First-principles data

Within HSE06+SOC, holes in Li3Ga(BO3)2 (space group P-1) (remark: The holes are so heavy that they may hop rather than move in bands, which the calculation assumes) is found to have a maximum PF/τ at 300 K of 6.3 ×10¹⁰ W/(m K² s), a maximum PF/τ at 600 K of 6.9 ×10¹⁰ W/(m K² s) and a maximum PF/τ at 900 K of 6.6 ×10¹⁰ W/(m K² s).
Within r2SCAN+SOC, electrons in Al2Si4O10(O2) (space group P-1, No. 2) (remark: The electrons are so heavy that they may hop rather than move in bands, which the calculation assumes) is found to have a maximum PF/τ at 300 K of 2.4 ×10¹⁰ W/(m K² s), a maximum PF/τ at 600 K of 1.6 ×10¹⁰ W/(m K² s) and a maximum PF/τ at 900 K of 1.2 ×10¹⁰ W/(m K² s).
Electrons in LiSrTa2O6(OH) (space group Ama2, No. 40) was studied in r2SCAN+SOC, where its maximum PF/τ at 300 K equals 6.3 ×10¹⁰ W/(m K² s), its maximum PF/τ at 600 K equals 13 ×10¹⁰ W/(m K² s) and its maximum PF/τ at 900 K equals 21 ×10¹⁰ W/(m K² s).
Holes in LaVO4 (space group P4/nbm, No. 125) was studied in r2SCAN+SOC, where its maximum PF/τ at 300 K equals 29 ×10¹⁰ W/(m K² s), its maximum PF/τ at 600 K equals 47 ×10¹⁰ W/(m K² s) and its maximum PF/τ at 900 K equals 51 ×10¹⁰ W/(m K² s).
Electrons in cubic AlF3 was studied in r2SCAN+SOC, where its maximum PF/τ at 300 K equals 3.2 ×10¹⁰ W/(m K² s), its maximum PF/τ at 600 K equals 8.9 ×10¹⁰ W/(m K² s) and its maximum PF/τ at 900 K equals 16 ×10¹⁰ W/(m K² s).
Within HSE06+SOC, holes in Ba2Ta2O7 (space group Imma, No. 74) is found to have a maximum PF/τ at 300 K of 13 ×10¹⁰ W/(m K² s), a maximum PF/τ at 600 K of 18 ×10¹⁰ W/(m K² s) and a maximum PF/τ at 900 K of 22 ×10¹⁰ W/(m K² s).
Holes in GaAlSb2 (space group P-4m2) was studied in r2SCAN+SOC (remark: The undoped crystal's own electrons and holes change the coefficient by 10 μV/K or more up to 10¹⁸ per cm³ at 600 K and up to 10¹⁹ at 900 K, and the second set's often at heavier doping and lower temperature too. Those values hang on the gap, and on giving electrons and holes the same relaxation time. r2SCAN usually makes a gap too narrow. HSE06 gives these bands a gap of 0.86 eV), where its maximum PF/τ at 600 K with a Seebeck coefficient of at least 100 μV/K in magnitude equals 16 ×10¹⁰ W/(m K² s) and its maximum PF/τ at 900 K with a Seebeck coefficient of at least 100 μV/K in magnitude equals 36 ×10¹⁰ W/(m K² s).
Within r2SCAN+SOC, electrons in InSbSe (space group Cm, No. 8) is found to have a maximum PF/τ at 300 K with a Seebeck coefficient of at least 100 μV/K in magnitude of 2.1 ×10¹⁰ W/(m K² s) and a maximum PF/τ at 600 K with a Seebeck coefficient of at least 100 μV/K in magnitude of 28 ×10¹⁰ W/(m K² s).
Electrons in Ba5P4 (space group Cmce, No. 64) was studied in r2SCAN+SOC (remark: The undoped crystal's own electrons and holes change the coefficient by 10 μV/K or more up to 10¹⁸ per cm³ at 900 K, and the second set's often at heavier doping and lower temperature too. Those values hang on the gap, and on giving electrons and holes the same relaxation time. r2SCAN usually makes a gap too narrow. HSE06 gives these bands a gap of 1.52 eV), where its maximum PF/τ at 300 K equals 21 ×10¹⁰ W/(m K² s), its maximum PF/τ at 600 K equals 25 ×10¹⁰ W/(m K² s) and its maximum PF/τ at 900 K equals 26 ×10¹⁰ W/(m K² s).
Holes in GeSb2Te4 (space group R3m, No. 160) was studied in HSE06+SOC, where its maximum PF/τ at 300 K equals 3.6 ×10¹⁰ W/(m K² s), its maximum PF/τ at 600 K equals 8.5 ×10¹⁰ W/(m K² s) and its maximum PF/τ at 900 K equals 13 ×10¹⁰ W/(m K² s).
Electrons in AsOF (space group Cc, No. 9) was studied in r2SCAN+SOC, where its maximum PF/τ at 300 K with a Seebeck coefficient of at least 100 μV/K in magnitude equals 19 ×10¹⁰ W/(m K² s).
Holes in Heusler Ru2TiSn was studied in r2SCAN+SOC (remark: The undoped crystal's own electrons and holes change the coefficient by 10 μV/K or more up to 10¹⁹ per cm³ at 300 K, up to 10¹⁹ at 600 K and up to 10²⁰ at 900 K, and the second set's often at heavier doping and lower temperature too. Those values hang on the gap, and on giving electrons and holes the same relaxation time. HSE06 gives these bands a gap of 0.66 eV), where its maximum PF/τ at 300 K equals 6.6 ×10¹⁰ W/(m K² s), its maximum PF/τ at 600 K equals 15 ×10¹⁰ W/(m K² s) and its maximum PF/τ at 900 K equals 24 ×10¹⁰ W/(m K² s).
Within HSE06+SOC, holes in hexagonal BaTiSe3 is found to have a maximum PF/τ at 300 K of 8.5 ×10¹⁰ W/(m K² s), a maximum PF/τ at 600 K of 41 ×10¹⁰ W/(m K² s) and a maximum PF/τ at 900 K of 70 ×10¹⁰ W/(m K² s).
Holes in Ba2SiSe3S (space group P21/m) was studied in HSE06+SOC, where its maximum PF/τ at 300 K equals 16 ×10¹⁰ W/(m K² s), its maximum PF/τ at 600 K equals 31 ×10¹⁰ W/(m K² s) and its maximum PF/τ at 900 K equals 40 ×10¹⁰ W/(m K² s).
Electrons in Ca3InAs2N (space group Immm) was studied in r2SCAN+SOC (remark: The undoped crystal's own electrons and holes change the coefficient by 10 μV/K or more up to 10¹⁸ per cm³ at 300 K, up to 10¹⁹ at 600 K and up to 10²⁰ at 900 K, and the second set's often at heavier doping and lower temperature too. Those values hang on the gap, and on giving electrons and holes the same relaxation time. r2SCAN usually makes a gap too narrow. HSE06 gives these bands a gap of 0.02 eV), where its maximum PF/τ at 300 K equals 4.5 ×10¹⁰ W/(m K² s), its maximum PF/τ at 600 K equals 16 ×10¹⁰ W/(m K² s) and its maximum PF/τ at 900 K equals 29 ×10¹⁰ W/(m K² s).
Holes in CaZnPb (space group P63mc, No. 186) was studied in HSE06+SOC, where its maximum PF/τ at 300 K equals 0.88 ×10¹⁰ W/(m K² s), its maximum PF/τ at 600 K equals 2.9 ×10¹⁰ W/(m K² s) and its maximum PF/τ at 900 K equals 4.3 ×10¹⁰ W/(m K² s).
Electrons in AuO (space group C2/c, No. 15) was studied in HSE06+SOC, where its maximum PF/τ at 300 K equals 17 ×10¹⁰ W/(m K² s), its maximum PF/τ at 600 K equals 34 ×10¹⁰ W/(m K² s) and its maximum PF/τ at 900 K equals 51 ×10¹⁰ W/(m K² s).
Within HSE06+SOC, electrons in CoInTeO6 (space group P312, No. 149) is found to have a maximum PF/τ at 600 K with a Seebeck coefficient of at least 100 μV/K in magnitude of 6.5 ×10¹⁰ W/(m K² s) and a maximum PF/τ at 900 K with a Seebeck coefficient of at least 100 μV/K in magnitude of 13 ×10¹⁰ W/(m K² s).
Within HSE06+SOC, electrons in Ba2YGaTe5 (space group Cmc21, No. 36) is found to have a maximum PF/τ at 300 K with a Seebeck coefficient of at least 100 μV/K in magnitude of 4.0 ×10¹⁰ W/(m K² s).
Electrons in Be2GeSiP4 (space group I-4, No. 82) was studied in HSE06+SOC, where its maximum PF/τ at 300 K equals 8.4 ×10¹⁰ W/(m K² s), its maximum PF/τ at 600 K equals 26 ×10¹⁰ W/(m K² s) and its maximum PF/τ at 900 K equals 51 ×10¹⁰ W/(m K² s).
Holes in Sn4GeTe5 (space group I4) was studied in r2SCAN+SOC (remark: The undoped crystal's own electrons and holes change the coefficient by 10 μV/K or more up to 10¹⁹ per cm³ at 600 K and up to 10²⁰ at 900 K, and the second set's often at heavier doping and lower temperature too. Those values hang on the gap, and on giving electrons and holes the same relaxation time. r2SCAN usually makes a gap too narrow. HSE06 gives these bands a gap of 0.35 eV), where its maximum PF/τ at 300 K with a Seebeck coefficient of at least 100 μV/K in magnitude equals 20 ×10¹⁰ W/(m K² s).
Electrons in HfMo2O8 (space group P-3m1, No. 164) was studied in r2SCAN+SOC, where its maximum PF/τ at 300 K with a Seebeck coefficient of at least 100 μV/K in magnitude equals 9.0 ×10¹⁰ W/(m K² s).
Holes in Mg2CdZn2Te5 (space group I-4m2, No. 119) was studied in r2SCAN+SOC, where its maximum PF/τ at 300 K equals 5.2 ×10¹⁰ W/(m K² s), its maximum PF/τ at 600 K equals 14 ×10¹⁰ W/(m K² s) and its maximum PF/τ at 900 K equals 23 ×10¹⁰ W/(m K² s).
Within HSE06+SOC, holes in Cu2Ga2TeS3 (space group C2) is found to have a maximum PF/τ at 300 K of 16 ×10¹⁰ W/(m K² s), a maximum PF/τ at 600 K of 46 ×10¹⁰ W/(m K² s) and a maximum PF/τ at 900 K of 68 ×10¹⁰ W/(m K² s).
Electrons in C3H12NNaO8P2 (space group P-1, No. 2) was studied in HSE06+SOC, where its maximum PF/τ at 300 K equals 5.2 ×10¹⁰ W/(m K² s), its maximum PF/τ at 600 K equals 11 ×10¹⁰ W/(m K² s) and its maximum PF/τ at 900 K equals 14 ×10¹⁰ W/(m K² s).
Within r2SCAN+SOC, holes in InOCl (space group Pmmn, No. 59) is found to have a maximum PF/τ at 300 K of 34 ×10¹⁰ W/(m K² s), a maximum PF/τ at 600 K of 59 ×10¹⁰ W/(m K² s) and a maximum PF/τ at 900 K of 69 ×10¹⁰ W/(m K² s).
Holes in Ca2Ni3O8 (space group C2/m, No. 12) was studied in r2SCAN+U+SOC (remark: The undoped crystal's own electrons and holes change the coefficient by 10 μV/K or more up to 10¹⁹ per cm³ at 900 K, and the second set's often at heavier doping and lower temperature too. Those values hang on the gap, and on giving electrons and holes the same relaxation time. HSE06 gives these bands a gap of 2.47 eV), where its maximum PF/τ at 300 K equals 11 ×10¹⁰ W/(m K² s), its maximum PF/τ at 600 K equals 17 ×10¹⁰ W/(m K² s) and its maximum PF/τ at 900 K equals 19 ×10¹⁰ W/(m K² s).
Holes in Cd(BH4)2 (space group P42nm, No. 102) was studied in HSE06+SOC, where its maximum PF/τ at 300 K equals 24 ×10¹⁰ W/(m K² s), its maximum PF/τ at 600 K equals 50 ×10¹⁰ W/(m K² s) and its maximum PF/τ at 900 K equals 56 ×10¹⁰ W/(m K² s).
Within r2SCAN+SOC, electrons in RbLaNb2O7 (space group Imma) is found to have a maximum PF/τ at 300 K of 11 ×10¹⁰ W/(m K² s), a maximum PF/τ at 600 K of 20 ×10¹⁰ W/(m K² s) and a maximum PF/τ at 900 K of 29 ×10¹⁰ W/(m K² s).
Electrons in Mg2ZnCrN4 (space group I-42m, No. 121) was studied in r2SCAN+SOC (remark: The undoped crystal's own electrons and holes change the coefficient by 10 μV/K or more up to 10¹⁸ per cm³ at 900 K, and the second set's often at heavier doping and lower temperature too. Those values hang on the gap, and on giving electrons and holes the same relaxation time. r2SCAN usually makes a gap too narrow. HSE06 gives these bands a gap of 1.91 eV), where its maximum PF/τ at 300 K equals 6.0 ×10¹⁰ W/(m K² s), its maximum PF/τ at 600 K equals 18 ×10¹⁰ W/(m K² s) and its maximum PF/τ at 900 K equals 30 ×10¹⁰ W/(m K² s).
Holes in phase III Na2SO4 was studied in HSE06+SOC, where its maximum PF/τ at 300 K equals 7.3 ×10¹⁰ W/(m K² s), its maximum PF/τ at 600 K equals 15 ×10¹⁰ W/(m K² s) and its maximum PF/τ at 900 K equals 18 ×10¹⁰ W/(m K² s).
Within r2SCAN+SOC, electrons in Zn3GeF8 (space group Cm, No. 8) is found to have a maximum PF/τ at 300 K of 12 ×10¹⁰ W/(m K² s), a maximum PF/τ at 600 K of 24 ×10¹⁰ W/(m K² s) and a maximum PF/τ at 900 K of 31 ×10¹⁰ W/(m K² s).